Calculated properties

In<sub>3</sub>AgP<sub>2</sub>Te<sub>2</sub> (space group P-4m2, #115) / r²SCAN + spin-orbit coupling (remark: The undoped crystal's own electrons and holes change the coefficient by 10 μV/K or more up to 10¹⁹ per cm³ at 600 K and up to 10²⁰ at 900 K, and the second set's often at heavier doping and lower temperature too. Those values, of which some even have their sign reversed, hang on the gap, and on giving electrons and holes the same relaxation time. r2SCAN usually makes a gap too narrow. HSE06 gives these bands a gap of 0.60 eV) / intrinsic σ/τ along the a axis at room temperature: 0.0081 ×10¹⁸ per Ω m s / intrinsic σ/τ along the a axis at 600 K: 0.30 ×10¹⁸ per Ω m s / intrinsic σ/τ along the a axis at 900 K: 1.2 ×10¹⁸ per Ω m s / intrinsic c-axis conductivity normalised by the relaxation time τ at room temperature: 0.0053 ×10¹⁸ per Ω m s / intrinsic c-axis conductivity normalised by the relaxation time τ at 600 K: 0.21 ×10¹⁸ per Ω m s / intrinsic c-axis conductivity normalised by the relaxation time τ at 900 K: 0.87 ×10¹⁸ per Ω m s
InZnYb (space group P6<sub>3</sub>/mmc, #194) / DFT (r2SCAN) / calculated bandgap energy: 0.0 eV
AuLaTe<sub>2</sub> (space group C2/m, #12) / DD-PBE0 / calculated min. direct gap: 1.391 eV
molybdenite (molybdenum disulfide) (space group P6<sub>3</sub>/mmc, #194), complex formed by substitutional O on the S site and substitutional Ta on the Mo site (O<sub>S</sub>–Ta<sub>Mo</sub>) / hybrid DFT (HSE06) / pair binding energy (energy cost of separating the pair) for O<sub>S</sub><sup>×</sup> + Ta<sub>Mo</sub>′ → (O<sub>S</sub>–Ta<sub>Mo</sub>)′: 0.29 eV
AcCeN<sub>2</sub>I (space group P2<sub>1</sub>/m, #11) / hybrid DFT (HSE06) / calculated bandgap energy: 2.6 eV
VMnRbI<sub>6</sub> (space group C2, #5) / hybrid DFT (HSE06) / calculated bandgap energy: 1.6 eV
Au<sub>4</sub>PdZr (space group C2/m, #12) / DFT (r2SCAN) / N(E<sub>F</sub>): 0.30 per eV per atom
AlKRbF<sub>5</sub> (space group Pmmm, #47), +4.5% [010]/[100] shear strain / HSE06+BSE / binding energy E<sub>bind</sub> of the lowest momentum-direct exciton: 1.753 eV / E<sub>X</sub> (lowest bright state): 7.118 eV / index of refraction at 589 nm (excitons included): 1.427
lithium manganate(V) (space group Pmn2<sub>1</sub>, #31) / r²SCAN+U and HSE06 / maximum thickness-shear electromechanical coupling coefficient k²: 10.9 % / thin-film piezo coefficient e31f (max.): 0.75 C/m2 / maximum thin-film energy harvesting figure of merit: 7.9 GPa
Co<sub>4</sub>WTi (space group F-43m, #216) / DFT (r2SCAN) / calculated band gap with SOC: 0.00 eV
Mo<sub>2</sub>W<sub>5</sub>Nb (space group I4/mmm, #139) / DFT (r2SCAN) / stiffness coefficient c<sub>11</sub>: 512 GPa / stiffness coefficient c<sub>12</sub>: 180 GPa / stiffness coefficient c<sub>13</sub>: 179 GPa / stiffness coefficient c<sub>33</sub>: 514 GPa / stiffness coefficient c<sub>44</sub>: 120 GPa / stiffness coefficient c<sub>66</sub>: 119 GPa
TaLiO<sub>2</sub> (space group P6<sub>3</sub>/mmc, #194), substitutional Cl on the O site (Cl<sub>O</sub>), under the most favorable growth conditions for the defect / r²SCAN with HSE06 band edges / defect formation energy at the valence band maximum (q = +1): 2.62 eV / defect formation energy at the valence band maximum (q = -1): 6.70 eV